First-principles data

Q: What does AM05 give for Hg5SSe3Te in Imm2 (remark: doubtful: it includes the strain energy of another functional's geometry)?
A: The formation energy is -0.27 eV/atom.

Task: estimate the r²SCAN+rVV10 result for artroeite (PbAlO2H2F3).
Answer: formation energy -2.47 eV/atom

Task: estimate the optB88-vdW result for LiCrGe2O6 in P21/c.
Answer: formation energy -2.00 eV/atom

Q: What does r²SCAN+rVV10 give for Sc2TiTe4 in C2/m?
A: The formation energy is -1.27 eV/atom.